DFT results

## Ir2CoPdSi2 (P3m1)
DFT-PBEsol results
unit-cell volume: 155.4 Å³
number of atoms in the cell: 12
volume per atom: 12.95 Å³

## Ba2HfO6Zr (P4/mmm)
PET-MAD-S 1.6+D3(BJ) (machine-learned potential) results
unit-cell volume (10 atoms): 145.8 Å³

## FeLaO6Sr2 (Fm-3m)
WC results
remark: not the ground state
volume of the unit cell (Z = 4): 559.2 Å³

## AsAuSr2 (Fm-3m)
DFT-r2SCAN results
volume of the conventional unit cell (Z = 4): 440.5 Å³
volume per atom: 27.53 Å³

## CaN2SrZn (I4mm)
DFT-PBEsol results
conventional cell volume: 171.8 Å³
number of formula units Z: 2

## α-lanthanum metaborate
DFT-r2SCAN results
cell volume (40 atoms): 422.4 Å³
volume per atom: 10.56 Å³

## Cu2Hg2Se2IBr (Pmma)
HSE06+D3 results
volume of the unit cell: 411.4 Å³
number of formula units Z: 2

## In3GaSe2S2 (P3m1)
PBE+D3(BJ) results
volume of the unit cell (8 atoms): 213.1 Å³